{"compound": "MnCr2VO6", "space_group": "P1", "method": "r2SCAN+U", "E_f [eV/atom]": -2.32}